monoclinic C3HAg2N3O3 (space group C2/c) was studied in r2SCAN+rVV10, where its formation energy per atom equals -0.52 eV per atom.